First-principles data

Within r²SCAN+rVV10, Au (Im-3m) is found to have a unit cell volume (2 atoms) of 34.93 Å³ and a volume per atom of 17.47 Å³.

Ni3Sb (P6_3/mmc) was studied in SevenNet-l3i5 (machine-learned potential), where its conventional cell volume (Z = 2) equals 103.2 Å³.

Within r²SCAN+SOC, BiSc3N (R-3m) is found to have a cell volume (hexagonal axes, Z = 3) of 270.6 Å³ and a volume per atom of 18.04 Å³.

Zn2Ca2Ba (Cmmm) was studied in HSE12s, where its unit cell volume equals 353.3 Å³ and its number of formula units Z equals 2.

Within WC, B2 AlCo is found to have a cell volume (Z = 1) of 22.55 Å³.

Within SevenNet-0 (machine-learned potential), Sc8Fe3RuPd4 (I4/mmm) is found to have a volume of the conventional unit cell (32 atoms) of 533.7 Å³.

Within r2SCAN, Au4Y3Si4 (Immm) is found to have a conventional cell volume of 418.7 Å³, a number of formula units Z of 2 and a volume per atom of 19.03 Å³.

Within r²SCAN+D3(BJ)-ATM, ZnHfS3 (R-3c) is found to have a volume of the unit cell (hexagonal axes) of 620.2 Å³ and a number of formula units Z of 6.